Bi4NaTl [Cmcm, #63] | r²SCAN+rVV10 | unit cell volume: 744.0 Å³ | number of atoms in the cell: 24
Po2Rb3Se2Ta [Fmm2, #42] | PET-MAD-S 1.6 (machine-learned potential) | unit cell volume (Z = 4): 1303 Å³ | volume per atom: 40.72 Å³
orthorhombic perovskite GaLaO3 | r²SCAN0 | volume of the conventional unit cell (Z = 4): 232.0 Å³
Ba4CaO5 [I4/mmm] | rigid-ion Morse (force field) | unit cell volume: 389.4 Å³ | number of atoms in the cell: 20
AsBrHg2 [P3m1, #156] | SevenNet-0 (machine-learned potential) | cell volume V (4 atoms): 114.8 Å³
Ag2I3 [R-3c, #167] | PET-MAD-S 1.6 (machine-learned potential) | unit-cell volume (hexagonal axes): 969.8 Å³ | number of formula units Z: 6
Mg2ZnO3 [P-3m1] | rigid-ion Morse (force field) | volume of the conventional unit cell: 56.19 Å³ | number of formula units Z: 1 | volume per atom: 9.366 Å³
BiNaO6Ti2 [Pmc2_1, #26] | r²SCAN+U | unit-cell volume (20 atoms): 231.8 Å³
Al4CuMgO8 [F-43m, #216] | SevenNet-l3i5 (machine-learned potential) | conventional cell volume (Z = 4): 546.5 Å³
wurtzite AsIn | AM05 | conventional cell volume: 115.5 Å³ | number of atoms in the cell: 4
Zr2S [P-3m1] | mBEEF | unit cell volume: 60.41 Å³ | number of formula units Z: 1 | volume per atom: 20.14 Å³
Al2LaSc [Fm-3m, #225] | TPSS | unit-cell volume: 366.0 Å³ | number of atoms in the cell: 16
ZrTe2 [R-3m] | r²SCAN+rVV10 | cell volume (hexagonal axes): 288.7 Å³ | number of atoms in the cell: 9
IrO4Ti [Cmmm, #65] | DFT-PBEsol | unit-cell volume: 126.5 Å³ | number of formula units Z: 2
As2B4BiN [I-4, #82] | r²SCAN+SOC | unit cell volume (16 atoms): 205.1 Å³ | volume per atom: 12.82 Å³
ZrTi2O5 [P21/c] | r²SCAN+U | unit cell volume: 716.2 Å³ | number of formula units Z: 8
OsPt5 [Cmmm] | HISS | cell volume V: 177.0 Å³ | number of formula units Z: 2
rock-salt LaAs [Fm-3m] | DFT-PBE | conventional cell volume (8 atoms): 238.0 Å³ | volume per atom: 29.75 Å³
Ag3CuIn2 [Pm, #6] | DFT-HSE06 | cell volume V: 109.6 Å³ | number of formula units Z: 1
BiCu3Mg2 [R-3m, #166] | r²SCAN+D3(BJ)-ATM | unit-cell volume (hexagonal axes): 321.3 Å³ | number of formula units Z: 3
C2HgN2S2 [C2/m] | DFT (LDA) | cell volume: 238.4 Å³ | number of formula units Z: 2 | volume per atom: 17.03 Å³
BaGe2Sn3 [P6/mmm, #191] | SevenNet-0 (machine-learned potential) | conventional cell volume (6 atoms): 174.1 Å³
Al2In2P3Sb [Cmm2, #35] | DFT-PBEsol | unit cell volume: 396.8 Å³ | number of formula units Z: 2
Al4La3Rh2 [C2/m, #12] | DFT-r2SCAN | unit-cell volume: 411.8 Å³ | number of atoms in the cell: 18
CrPd3Cu3 [P63/m] | PET-OMat-S (machine-learned potential) (remark: not the ground state) | volume of the conventional unit cell: 193.7 Å³ | number of formula units Z: 2
SiZr2 [I4/mcm, #140] | DFT-PBE | cell volume (Z = 4): 233.3 Å³
Ag2KS4Sb [I-42m, #121] | r²SCAN+rVV10 | cell volume (Z = 2): 393.6 Å³ | volume per atom: 24.60 Å³
bcc Fe [Im-3m, #229] | RPBE | volume of the conventional unit cell: 23.44 Å³ | number of atoms in the cell: 2
Al3Ir4Si [I4/mmm, #139] | DFT-r2SCAN | cell volume (16 atoms): 213.9 Å³
AlCdCuTe3 [Cm, #8] | DFT-HSE06 | unit cell volume: 360.4 Å³ | number of atoms in the cell: 12
MgNa2S3SeZr [Pm, #6] | DFT-HSE06 | cell volume: 166.8 Å³ | number of atoms in the cell: 8
Al2B2Mn3 [Cmmm, #65] | DFT-r2SCAN | unit cell volume: 152.9 Å³ | number of atoms in the cell: 14 | volume per atom: 10.92 Å³